DFT results

r²SCAN run on In2CaF8 [C2/m] finished: electron DOS effective mass = 0.58 m0, conduction band effective density of states Nc at 300 K = 1.1e+19 cm^-3, energy separation to the next conduction band = 3.31 eV, hole effective mass = 11 m0, DOS effective mass m*_DOS (holes) = 21 m0, hole effective density of states (Nv) at 300 K = 2.5e+21 cm^-3
r²SCAN run on ZnPd2Hf3 [P4mm] finished: maximum ρλ over the transport axes = 31.9 ×10⁻¹⁶ Ω m², charge-current spin polarization Pj = -31 %
diffusion Monte Carlo on cohesion (with LDA's fixed nodes, against r2SCAN+rVV10) run on Rb2AsS3 [C2/m] finished: ΔE_coh (DMC − DFT) = -0.08 eV/atom
r²SCAN run on Sr8PtIn2 [C2/m] finished: cell volume per atom = 38.6 Å^3/atom
r2SCAN+U run on NiTi3Sb2P6O24 [R3] finished: energy above the hull (EAH) = 62 meV/atom, density = 3.54 g/cm3, formation enthalpy with spin-orbit coupling = -2.464 eV/atom
PBEsol run on PdBaSi2Ge [Fmm2] finished: average DOS within approximately ±0.4 eV of the Fermi level = 0.334 states/eV per atom, highest zone-center phonon frequency of the computed cell = 342.5 cm^-1, formation energy referenced to the I4mm phases of BaPdSi3 and BaPdGe3 = 6.632 meV/atom
r2SCAN with spin–orbit coupling run on monoclinic CoSb2 [P21/c] (remark: The undoped crystal's own electrons and holes change the coefficient by 10 μV/K or more up to 10²⁰ per cm³ at 300 K, up to 10²⁰ at 600 K and up to 10²¹ at 900 K, and the second set's often at heavier doping and lower temperature too. Those values, of which some even have their sign reversed, hang on the overlap, and on giving electrons and holes the same relaxation time. HSE06 gives these bands no gap) finished: conductivity-to-relaxation-time ratio (undoped, most conductive direction, 300 K) = 24 ×10¹⁸ per Ω m s, conductivity-to-relaxation-time ratio (undoped, most conductive direction, 600 K) = 36 ×10¹⁸ per Ω m s, conductivity-to-relaxation-time ratio (undoped, most conductive direction, 900 K) = 49 ×10¹⁸ per Ω m s, second-largest eigenvalue of the σ/τ tensor at zero doping and 300 K = 13 ×10¹⁸ per Ω m s, second-largest eigenvalue of the σ/τ tensor at zero doping and 600 K = 22 ×10¹⁸ per Ω m s, second-largest eigenvalue of the σ/τ tensor at zero doping and 900 K = 32 ×10¹⁸ per Ω m s
r2SCAN shifted to the HSE06 gap run on BaCa2Ge3O9 [P-1] finished: long-wavelength index of refraction = 1.75, high-frequency dielectric constant = 3.07, real part of the complex refractive index at 589 nm = 1.77, long-wavelength refractive-index anisotropy = 0.022, refractive-index anisotropy at 589 nm = 0.023, Abbe number Vd = 49
r²SCAN run on AlGa2Ti9 [P4/mmm] finished: avg. Bader charge (Ti) = 0.53 e, avg. Bader charge (Ga) = -1.69 e, avg. Bader charge (Al) = -1.36 e
PBEsol run on GaBiO4 [Cmmm], +6.75% shear strain between [100] and [001] (remark: doubtful) finished: lowest optical phonon frequency at Γ (imaginary shown as negative) = 85.06 cm^-1
r2SCAN with HSE06 band edges run on wurtsalt ZrZnN2, Co-on-Zr substitution (CoZr) finished: E_CBM - E(2+/3+) = 2.99 eV, E(+/2+) - E_VBM = 0.27 eV, E_CBM - E(+/2+) = 2.94 eV, E(0/+) - E_VBM = 0.53 eV, donor ionization energy (0/+) = 2.67 eV
r²SCAN run on Y8Se [P-62m] finished: magnetic ordering (Curie) temperature = 115 K, mean-field ordering temperature = 145 K, Curie–Weiss temperature = -57 K, bandwidth of the spin-wave dispersion = 168 meV
r²SCAN run on Bi2CrZr6 [P-62m] finished: electronic DOS at the Fermi energy = 0.67 per eV per atom
r2SCAN+rVV10 run on a-Ge14As8Se78 (remark: a learned potential made the glass) finished: electronic dielectric constant εel = 6.62, total static dielectric constant = 8.37
r²SCAN run on Al2Ba2O5 [Imma] finished: energy above the hull (EAH) = 141 meV/atom, atomisation energy per atom = 5.91 eV/atom, density = 5.54 g/cm3
r²SCAN run on La2MoTe3O12 [Pnma] finished: highest infrared-active longitudinal optical mode frequency = 921 cm^-1
r²SCAN run on L12 Ag3Mg finished: real dielectric function ε1(633 nm) = -15, imaginary permittivity ε″ at 633 nm = 1.5
r2SCAN+D4 run on alpha-PbO2-type magnesium hydride, -0.8% uniaxial strain along [010] finished: calculated lowest direct bandgap = 4.350 eV
HSE06 run on Mn16SiGe [C2/m] finished: average DOS within approximately ±0.4 eV of the Fermi level = 0.582 states/eV per atom, formation energy referenced to the I4/mmm phases of Mn8Si and Mn8Ge = 2.110 meV/atom
PBEsol run on Ni3CoLa4Ca2 [Cm] (remark: without LO-TO splitting) finished: top zone-centre optical mode = 171 cm^-1
r²SCAN run on O3-type sodium chromium disulfide [R-3m], at 600 K finished: median vg (heat carriers, lowest-κ direction) = 1.8 km/s, median τ of heat-carrying phonons along the direction of lowest κ = 3.4 ps
r²SCAN run on CsGe [I41/acd] finished: energy above the hull (EAH) = 12 meV/atom, atomisation energy per atom = 2.59 eV/atom, density = 4.37 g/cm3; vs experiment: CsGe (cubic, P-43n): density 4.28 g/cm³
r2SCAN with spin–orbit coupling run on BeZn3Te4 [I-42m], electron carriers finished: maximum power factor divided by relaxation time at 300 K = 20 ×10¹⁰ W/(m K² s), maximum power factor divided by relaxation time at 600 K = 69 ×10¹⁰ W/(m K² s), maximum power factor divided by relaxation time at 900 K = 120 ×10¹⁰ W/(m K² s)
Boltzmann equation in r2SCAN+rVV10 run on Al2CdSiN4 [Cmc21] finished: relative coherence contribution to the lattice thermal conductivity at 300 K (BTE, r2SCAN) = 0.46 %, κL,max/κL,min at 300 K (r2SCAN, BTE) = 1.31, κ_lat along the lowest-conductivity axis (T = 300 K, BTE, r²SCAN) = 49.25 W/m-K, mean phonon Γ/ω at 300 K (r2SCAN BTE) = 0.36 %, direction-averaged lattice thermal conductivity κL at 300 K from dispersion-corrected r2SCAN = 55.0 W/m-K
r2SCAN+rVV10 run on β-arsenic telluride finished: density = 6.24 g/cm3, atomisation energy per atom = 2.72 eV/atom; vs experiment: As2Te3 (C2/m): cohesive energy 2.64 eV per atom (heats of formation); As2Te3 (monoclinic, C2/m): density 6.25 g/cm³
HSE06 run on Y2CF2 [P-3m1], temperature: 300 finished: κL along the highest-κL direction (BTE, HSE06, 300 K) = 8.00 W/m-K, isotopically pure mean κL at 300 K (HSE06, BTE) = 6.70 W/m-K, fraction of the scattering of heat-carrying phonons arising from four-phonon (4ph) processes in an HSE06 Boltzmann transport calculation at 300 K = 8.8 %, κ-weighted median phonon MFP (HSE06, BTE, 300 K) = 15.4 nm, BTE-calculated a-axis lattice thermal conductivity κL at T = 300 K at the HSE06 level = 8.00 W/m-K, BTE-calculated LTC along the b axis at 300 K using HSE06 = 8.00 W/m-K
r²SCAN run on Ga2Na2GeS6 [Fdd2] finished: high-frequency dielectric constant = 4.27, ionic permittivity = 4.08, index of refraction = 2.07, birefringence δ = 0.123, normal-incidence reflectivity from ε∞ = 0.121, clamped-ion polarisability = 32.5 Å³ per formula unit
r2SCAN+rVV10 run on C10H12N2O4Zn [P2/c] finished: energy above the hull (EAH) = 122 meV/atom, atomisation energy per atom = 4.84 eV/atom, density = 1.91 g/cm3
r²SCAN run on PtCuSi [F-43m] finished: calculated E_gap = 0.00 eV
SevenNet-l3i5 (machine-learned potential) run on PdPt2Ta [Pmmn], +0.8% biaxial strain in the (001) plane finished: E_strain = 1.834 meV/atom, mean in-plane stress (negative in compression) = 2.266 GPa
SOGGA run on Au12Ge(001) surface [Im-3], 11.5 Å film finished: vacuum work function = 4.98 eV
r²SCAN run on PdSrO3(010) surface [C2221], top layer half a plane of Sr2O2, then 2 O, from the bulk band edges finished: conduction band minimum below the vacuum level = 3.64 eV